{"compound": "Mg4Pd2Ag", "space_group": "R-3m", "method": "DFT-r2SCAN", "Pd 4d orbital occupancy per atom": 9.7, "occupied Pd 4d band centre relative to EF [eV]": -3.14, "Ag 4d orbital occupancy per atom": 9.9, "occupied Ag 4d band centre relative to EF [eV]": -5.44}
{"compound": "NiPdCuAl intermetallic", "space_group": "F-43m", "method": "DFT-r2SCAN", "Ni 3d orbital occupancy per atom": 9.0, "occupied Ni 3d band centre relative to EF [eV]": -1.75, "Pd 4d orbital occupancy per atom": 9.4, "occupied Pd 4d band centre relative to EF [eV]": -4.00, "Cu 3d orbital occupancy per atom": 9.7, "occupied Cu 3d band centre relative to EF [eV]": -2.88}
{"compound": "yttrium zirconium tantalum nitride (YZrTaN3)", "space_group": "P2_1/m", "method": "DFT-r2SCAN", "N 2p orbital occupancy per atom": 4.1, "occupied N 2p band centre relative to EF [eV]": -4.52}
{"compound": "LaZn", "space_group": "Pnma", "method": "DFT-r2SCAN", "La 5d orbital occupancy per atom": 2.7, "occupied La 5d band centre relative to EF [eV]": -1.33, "La 4f orbital occupancy per atom": 0.1, "occupied La 4f band centre relative to EF [eV]": -0.90, "Zn 3d orbital occupancy per atom": 9.9, "occupied Zn 3d band centre relative to EF [eV]": -7.19}
{"compound": "gold gallium silicide (Au8Ga2Si)", "space_group": "C2/m", "method": "DFT-r2SCAN", "Au 5d orbital occupancy per atom": 9.7, "occupied Au 5d band centre relative to EF [eV]": -4.85, "Ga 4s orbital occupancy per atom": 1.4, "occupied Ga 4s band centre relative to EF [eV]": -6.60, "Ga 4p orbital occupancy per atom": 2.3, "occupied Ga 4p band centre relative to EF [eV]": -4.28}
{"compound": "AsCu2O7V", "space_group": "Cm", "method": "r2SCAN+U", "Cu 3d orbital occupancy per atom": 9.1, "Cu 3d-band center vs. VBM (occupied states) [eV]": -2.99, "V 3d orbital occupancy per atom": 2.9, "V 3d-band center vs. VBM (occupied states) [eV]": -3.40, "As 4s orbital occupancy per atom": 0.5, "As 4s-band center vs. VBM (occupied states) [eV]": -8.73}
{"compound": "sodium cerium plutonium sulfide (Na4Ce3PuS8)", "space_group": "R-3m", "method": "DFT-r2SCAN", "S 3p orbital occupancy per atom": 4.8, "S 3p-band center vs. VBM (occupied states) [eV]": -3.19}
{"compound": "rubidium sodium yttrium fluoride (RbNaYF5)", "space_group": "C2/c", "method": "DFT-r2SCAN", "Rb 4p orbital occupancy per atom": 6.0, "Rb 4p-band center vs. VBM (occupied states) [eV]": -6.60, "Y 4d orbital occupancy per atom": 1.0, "Y 4d-band center vs. VBM (occupied states) [eV]": -1.41, "F 2p orbital occupancy per atom": 5.7, "F 2p-band center vs. VBM (occupied states) [eV]": -0.71}
{"compound": "YScAg2Sn2", "space_group": "P3m1", "method": "DFT-r2SCAN", "Y 4d orbital occupancy per atom": 2.2, "occupied Y 4d band centre relative to EF [eV]": -2.55, "Sc 3d orbital occupancy per atom": 1.8, "occupied Sc 3d band centre relative to EF [eV]": -2.02, "Ag 4d orbital occupancy per atom": 9.7, "occupied Ag 4d band centre relative to EF [eV]": -5.67}
{"compound": "lanthanum cadmium silicide (La2CdSi2)", "space_group": "P4/mbm", "method": "DFT-r2SCAN", "La 5d orbital occupancy per atom": 2.3, "occupied La 5d band centre relative to EF [eV]": -2.03, "La 4f orbital occupancy per atom": 0.1, "occupied La 4f band centre relative to EF [eV]": -1.52, "Cd 4d orbital occupancy per atom": 9.9, "occupied Cd 4d band centre relative to EF [eV]": -8.92}
{"compound": "La8SnBi5", "space_group": "I-4", "method": "r2SCAN+rVV10", "Sn 5p orbital occupancy per atom": 3.0, "occupied Sn 5p band centre relative to EF [eV]": -1.60, "Bi 6s orbital occupancy per atom": 1.6, "occupied Bi 6s band centre relative to EF [eV]": -10.91, "Bi 6p orbital occupancy per atom": 3.6, "occupied Bi 6p band centre relative to EF [eV]": -2.49}
{"compound": "Ba2CaGa3Sn4 intermetallic", "space_group": "P-4m2", "method": "DFT-r2SCAN", "Ba 5p orbital occupancy per atom": 6.0, "occupied Ba 5p band centre relative to EF [eV]": -14.13, "Ga 4s orbital occupancy per atom": 1.4, "occupied Ga 4s band centre relative to EF [eV]": -6.09, "Ga 4p orbital occupancy per atom": 2.2, "occupied Ga 4p band centre relative to EF [eV]": -3.23}
{"compound": "silver nickel palladium oxide (Ag3Ni3PdO8)", "space_group": "C2/m", "method": "r2SCAN+U", "O 2p orbital occupancy per atom": 5.0, "occupied O 2p band centre relative to EF [eV]": -3.99}
{"compound": "C6H14Cl5MoN2O2", "space_group": "P-1", "method": "r2SCAN+rVV10", "C 2p orbital occupancy per atom": 2.8, "C 2p-band center vs. VBM (occupied states) [eV]": -6.14, "O 2p orbital occupancy per atom": 4.6, "O 2p-band center vs. VBM (occupied states) [eV]": -4.37, "Cl 3p orbital occupancy per atom": 5.4, "Cl 3p-band center vs. VBM (occupied states) [eV]": -2.78}
{"compound": "lanthanum nickel indium arsenide (La2Ni4InAs3)", "space_group": "P-4m2", "method": "DFT-r2SCAN", "La 5d orbital occupancy per atom": 2.3, "occupied La 5d band centre relative to EF [eV]": -2.82, "La 4f orbital occupancy per atom": 0.2, "occupied La 4f band centre relative to EF [eV]": -1.85, "Ni 3d orbital occupancy per atom": 8.9, "occupied Ni 3d band centre relative to EF [eV]": -1.82}
{"compound": "BaMg2Ag2In2 intermetallic", "space_group": "R-3m", "method": "DFT-r2SCAN", "In 5p orbital occupancy per atom": 3.1, "occupied In 5p band centre relative to EF [eV]": -1.68}
{"compound": "AgAu2Sn8 intermetallic", "space_group": "C2/m", "method": "DFT-r2SCAN", "Sn 5p orbital occupancy per atom": 2.4, "occupied Sn 5p band centre relative to EF [eV]": -3.41}
{"compound": "C16H13BBrNO2", "space_group": "P2_1", "method": "r2SCAN+rVV10", "C 2p orbital occupancy per atom": 2.8, "C 2p-band center vs. VBM (occupied states) [eV]": -4.61, "H 1s orbital occupancy per atom": 0.7, "H 1s-band center vs. VBM (occupied states) [eV]": -5.32, "B 2p orbital occupancy per atom": 1.3, "B 2p-band center vs. VBM (occupied states) [eV]": -4.75}
{"compound": "titanium tin selenide (TiSnSe)", "space_group": "P4/nmm", "method": "DFT-r2SCAN", "Ti 3d orbital occupancy per atom": 2.8, "occupied Ti 3d band centre relative to EF [eV]": -2.06, "Sn 5s orbital occupancy per atom": 1.3, "occupied Sn 5s band centre relative to EF [eV]": -8.14, "Sn 5p orbital occupancy per atom": 2.8, "Se 4p orbital occupancy per atom": 4.6}
{"compound": "nickel manganese oxide (NiMn3O8)", "space_group": "R-3m", "method": "r2SCAN+U", "Ni 3d orbital occupancy per atom": 8.0, "Ni 3d-band center vs. VBM (occupied states) [eV]": -3.57, "Mn 3d orbital occupancy per atom": 4.8, "Mn 3d-band center vs. VBM (occupied states) [eV]": -3.59, "O 2p orbital occupancy per atom": 4.8, "O 2p-band center vs. VBM (occupied states) [eV]": -2.65}
{"compound": "Sc4Pd2ZnAl intermetallic", "space_group": "R-3m", "method": "DFT-r2SCAN", "Al 3p orbital occupancy per atom": 2.7, "occupied Al 3p band centre relative to EF [eV]": -2.29}
{"compound": "YSb5O12", "space_group": "R-3m", "method": "DFT-r2SCAN", "O 2p orbital occupancy per atom": 5.0, "O 2p-band center vs. VBM (occupied states) [eV]": -2.45}
{"compound": "Ni2ZnAl intermetallic", "space_group": "P4/mmm", "method": "DFT-r2SCAN", "Ni 3d orbital occupancy per atom": 9.0, "occupied Ni 3d band centre relative to EF [eV]": -2.13, "Zn 3d orbital occupancy per atom": 10, "occupied Zn 3d band centre relative to EF [eV]": -7.53, "Al 3p orbital occupancy per atom": 2.6, "occupied Al 3p band centre relative to EF [eV]": -4.52}
{"compound": "Bi2Mo3O12", "space_group": "P21/c", "method": "DFT-r2SCAN", "Bi 6s orbital occupancy per atom": 1.8, "Bi 6s-band center vs. VBM (occupied states) [eV]": -7.84, "Bi 6p orbital occupancy per atom": 1.2, "Bi 6p-band center vs. VBM (occupied states) [eV]": -3.90, "Mo 4d orbital occupancy per atom": 3.4, "Mo 4d-band center vs. VBM (occupied states) [eV]": -4.22}